{"compound": "F-43m ZnS(111)A on P-3m1 Ho2O2Se(0001)", "method": "r2SCAN+rVV10 with HSE06 band edges", "remark": "4f levels left out", "valence offset (film less substrate) [eV]": -0.565, "conduction offset (film less substrate) [eV]": -0.124}
{"compound": "GaP (110)/Ge (110) heterointerface, lattice match 3", "method": "r2SCAN+rVV10 with dielectric-dependent hybrid r2SCAN band edges", "remark": "this method missed its lab check", "valence offset (film less substrate) [eV]": -1.13, "conduction offset (film less substrate) [eV]": 0.56, "experiment": "the interface of Ge with GaP: valence band offset = 0.8 eV (in size, (110) face, amorphous Ge on GaP(110), photoemission), conduction band offset = 0.77 eV (GaP's edge is the higher, (110) face, amorphous Ge on GaP(110), photoemission)"}
{"compound": "tetragonal GeO2 (100)/Al4CO4 (010) heterointerface", "method": "r2SCAN+rVV10 with HSE06 band edges", "valence offset (film less substrate) [eV]": -0.84, "conduction offset (film less substrate) [eV]": -2.29}
{"compound": "AlInP2 (112) [zincblende (110)]/Ga2AsP (100) [zincblende (110)] heterointerface, lattice match 3", "method": "r2SCAN+rVV10 with dielectric-dependent hybrid r2SCAN band edges", "remark": "not checked against measurements", "valence offset (film less substrate) [eV]": -0.47, "conduction offset (film less substrate) [eV]": 0.06}
{"compound": "hexagonal CdS (10-10)/Ca2Ge (001) heterointerface", "method": "r2SCAN+rVV10 with HSE06 band edges", "valence offset (film less substrate) [eV]": -2.46, "conduction offset (film less substrate) [eV]": -0.96}
{"compound": "KZnF3 (100)/Cu3NbSe4 (100) heterointerface", "method": "r2SCAN+rVV10 with HSE06 band edges", "valence offset (film less substrate) [eV]": -2.27, "conduction offset (film less substrate) [eV]": 1.96}
{"compound": "tetragonal ZrO2 (001)/MgGeP2 (001) heterointerface", "method": "r2SCAN+rVV10 with HSE06 band edges", "valence offset (film less substrate) [eV]": -3.61, "conduction offset (film less substrate) [eV]": -0.01}
{"compound": "Pmmm KAuO2(001) on R-3m CdCN2(11-20)", "method": "r2SCAN+rVV10 with HSE06 band edges", "valence offset (film less substrate) [eV]": 0.08, "conduction offset (film less substrate) [eV]": -0.62}
{"compound": "cubic ZnS (100)/Cu2WS4 (001) heterointerface", "method": "r2SCAN+rVV10 with HSE06 band edges", "valence offset (film less substrate) [eV]": 1.04, "conduction offset (film less substrate) [eV]": 2.15}
{"compound": "Rb2TeCl6 (111)/hexagonal MoTe2 (0001) heterointerface", "method": "r2SCAN+rVV10 with HSE06 band edges", "valence offset (film less substrate) [eV]": -1.47, "conduction offset (film less substrate) [eV]": 0.399}
{"compound": "AgGaSe2 (110)/AgInS2 (110) heterointerface, lattice match 2", "method": "r2SCAN+rVV10 with HSE06 band edges", "remark": "not checked against measurements", "valence offset (film less substrate) [eV]": 0.35, "conduction offset (film less substrate) [eV]": 0.28}
{"compound": "AlN (10-10)/AlF3 (01-12) heterointerface", "method": "r2SCAN+rVV10 with HSE06 band edges", "valence offset (film less substrate) [eV]": 4.26, "conduction offset (film less substrate) [eV]": -0.84}
{"compound": "RbErO2 (0001)/WSe2 (0001) heterointerface", "method": "r2SCAN+rVV10 with HSE06 band edges", "remark": "4f levels left out", "valence offset (film less substrate) [eV]": 0.477, "conduction offset (film less substrate) [eV]": 4.15}
{"compound": "F-43m CuCl(100) on I-42d ZnSiAs2(100), fit 3", "method": "hybrid DFT (HSE06)", "remark": "this method missed its lab check", "valence offset (film less substrate) [eV]": 0.28, "conduction offset (film less substrate) [eV]": 0.94}
{"compound": "Al6Ge5 (10-11)/hexagonal GaN (11-20) heterointerface", "method": "r2SCAN+rVV10 with HSE06 band edges", "valence offset (film less substrate) [eV]": 2.11, "conduction offset (film less substrate) [eV]": -0.282}
{"compound": "trigonal La2O3 (01-11)/SrO (100) heterointerface", "method": "r2SCAN+rVV10 with HSE06 band edges", "valence offset (film less substrate) [eV]": -0.527, "conduction offset (film less substrate) [eV]": -0.0274}
{"compound": "cubic ZnS (110)/Nb2O5 (100) heterointerface", "method": "r2SCAN+rVV10 with HSE06 band edges", "valence offset (film less substrate) [eV]": 2.21, "conduction offset (film less substrate) [eV]": 1.51}
{"compound": "WO3 (001)/CdO (100) heterointerface", "method": "r2SCAN+rVV10 with HSE06 band edges", "valence offset (film less substrate) [eV]": -1.20, "conduction offset (film less substrate) [eV]": -0.410}
{"compound": "CdGeAs2 (110)/AgAlSe2 (110) heterointerface", "method": "r2SCAN+rVV10", "remark": "not checked against measurements", "valence offset (film less substrate) [eV]": 0.83, "conduction offset (film less substrate) [eV]": -0.83}
{"compound": "Sr3P2O8 (01-15)/CaCl2 (100) heterointerface", "method": "r2SCAN+rVV10 with HSE06 band edges", "valence offset (film less substrate) [eV]": 0.148, "conduction offset (film less substrate) [eV]": 0.637}
{"compound": "InSe (0001) (P-6m2)/NaInSe2 (01-12) heterointerface", "method": "r2SCAN+rVV10 with HSE06 band edges", "valence offset (film less substrate) [eV]": 0.857, "conduction offset (film less substrate) [eV]": 0.177}
{"compound": "SrZnO2 (001)/LaRhO3 (110) heterointerface", "method": "r2SCAN+rVV10 with HSE06 band edges", "valence offset (film less substrate) [eV]": -0.97, "conduction offset (film less substrate) [eV]": 0.74}
{"compound": "F-43m GaAs(110) on P63/mmc WS2(0001)", "method": "r2SCAN+rVV10 with HSE06 band edges", "valence offset (film less substrate) [eV]": 0.27, "conduction offset (film less substrate) [eV]": 0.08}
{"compound": "R-3m SrCN2(01-12) on C2/c Ba2ZnO3(001)", "method": "r2SCAN+rVV10 with HSE06 band edges", "valence offset (film less substrate) [eV]": 0.61, "conduction offset (film less substrate) [eV]": 0.55}
{"compound": "AgLaOS (001)/BaSrTi2O6 (110) [perovskite (100)] heterointerface", "method": "r2SCAN+rVV10 with HSE06 band edges", "valence offset (film less substrate) [eV]": 1.63, "conduction offset (film less substrate) [eV]": 0.719}
{"compound": "YN (100)/HoN (100) heterointerface", "method": "r2SCAN+rVV10 with HSE06 band edges", "remark": "4f levels left out", "valence offset (film less substrate) [eV]": -0.0702, "conduction offset (film less substrate) [eV]": 0.165}
{"compound": "P2/c ScTaO4(010) on P63mc BeO(10-10)", "method": "r2SCAN+rVV10 with HSE06 band edges", "valence offset (film less substrate) [eV]": -0.677, "conduction offset (film less substrate) [eV]": -4.48}
{"compound": "tetragonal GeO2 (101)/hexagonal BN (0001) heterointerface", "method": "r2SCAN+rVV10 with HSE06 band edges", "valence offset (film less substrate) [eV]": -2.16, "conduction offset (film less substrate) [eV]": -3.92}
{"compound": "ZnSe (110)/IrP3 (110) heterointerface", "method": "r2SCAN+rVV10 with HSE06 band edges", "valence offset (film less substrate) [eV]": -1.57, "conduction offset (film less substrate) [eV]": 0.0743}
{"compound": "CuAlSe2 (110)/CuInS2 (110) heterointerface, lattice match 2", "method": "r2SCAN+rVV10 with dielectric-dependent hybrid r2SCAN band edges", "valence offset (film less substrate) [eV]": -0.13}
{"compound": "MgF2 (101)/rhombohedral InSe (0001) heterointerface", "method": "r2SCAN+rVV10 with HSE06 band edges", "valence offset (film less substrate) [eV]": -4.66, "conduction offset (film less substrate) [eV]": 3.85}
{"compound": "SnO2 (110)/Sr2Nb2O7 (010) heterointerface, lattice match 2", "method": "r2SCAN+rVV10 with HSE06 band edges", "valence offset (film less substrate) [eV]": -1.33, "conduction offset (film less substrate) [eV]": -2.53}